Calculated properties

PET-OMat-S (machine-learned potential) predicts that TiB (space group Pnma) has a unit cell volume (8 atoms) of 85.46 Å³. PET-OMAD-S (machine-learned potential) predicts that Mo2GaC MAX phase (space group P63/mmc) has a unit cell volume (8 atoms) of 104.1 Å³. HSE06 predicts that orthorhombic CoTa$_{5}$ (space group Cmmm) has a unit cell volume (Z = 2) of 204.5 Å³. PBE gives cubic Si$_{7}$Ge (space group P-43m) a unit cell volume (8 atoms) of 166.7 Å³. PET-OMat-S (machine-learned potential) predicts that orthorhombic Al$_{6}$Cu$_{6}$Lu (space group Immm) has a unit cell volume (Z = 2) of 374.2 Å³. r2SCAN gives tetragonal BiPt$_{5}$Mn (space group P4/mmm) a unit cell volume (7 atoms) of 122.8 Å³. PET-MAD-S 1.6 (machine-learned potential) predicts that sulvanite-type Cu3TaSe4 (space group P-43m) has a unit cell volume (Z = 1) of 182.5 Å³. r2SCAN predicts that tetragonal LiGaSe$_{2}$ (lithium selenogallate) (space group P-4m2) has a unit cell volume (Z = 1) of 92.09 Å³. PET-OMat-S (machine-learned potential) predicts that In2BSb3 (space group Imm2) has a unit cell volume of 353.1 Å³ and a number of formula units Z of 2. r2SCAN+rVV10 gives hexagonal BeLiP (space group P6$_{3}$mc) a unit cell volume (Z = 4) of 149.4 Å³. r2SCAN gives CaSc2S4 (space group Cmcm) a unit cell volume (28 atoms) of 582.1 Å³. r2SCAN+U predicts that trigonal IrCoSrO$_{6}$ (space group P312) has a unit cell volume of 117.6 Å³ and a number of atoms in the cell of 9.